Calculated properties

According to r2SCAN+rVV10, C16H16N2S2 in P-1 has an electron density of states mass of 9.2 m_e, an effective density of conduction states at 300 K of 6.9e+20 per cm³, a distance to the next conduction band of 0.00 eV, a hole mass of 12 m_e, a hole density of states mass of 9.3 m_e and an effective density of valence states at 300 K of 7.1e+20 per cm³.
At the EAM (force field) level, Mo9TaTi2 in Immm shows a volume of 16.0 Å³/atom.
At the DFT (PBEsol) level, PdPtSi in P4/nmm shows a lowest optical phonon at the zone centre (negative if imaginary) of 34.31 cm⁻¹.
At the r2SCAN meta-GGA level, B6BrK3O10 in R3m (T/K = 300) shows a frequency below which heat is carried (50%) of 65 cm-1 and a frequency below which heat is carried (90%) of 448 cm-1.
According to r2SCAN meta-GGA, NOTe2Y3 in Pnma (T/K = 300) has a lattice thermal conductivity (a) of 1.4 W/(m K), a lattice thermal conductivity (b) of 4.9 W/(m K) and a lattice thermal conductivity (c) of 1.9 W/(m K).
According to r2SCAN shifted to the HSE06 gap + spin-orbit coupling, KNaTeCl6 in P312 has a refractive index at 589 nm (across c) of 2.02 and a refractive index at 589 nm (along c) of 2.00.
According to r2SCAN+rVV10, hexagonal Sr(0001) on monoclinic MoO2(10-1) has a work of separation of 2.32 J/m², a shortest distance across of 2.35 Å and a contact potential of -1.95 eV.
At the DFT (PBEsol) level, AlC2GeMo4 in P-6m2 (biaxial ε_∥ = +1.2%, (10-10) plane) shows a calculated band gap of 0.00 eV.